Calculated properties

| Crystal | Symmetry | Functional | Density [g/cm^3] | ΔE vs. competing phases [meV/atom] | Cohesive energy E_c [eV atom⁻¹] |
|---|---|---|---|---|---|
| cubic LiTiPdAl | F-43m, #216 | r²SCAN+rVV10 | 5.49 | -61 | 4.27 |
| tetragonal Na5LaW4O16 | I41/a, #88 | DFT (r2SCAN) | 5.47 | 28 | 5.83 |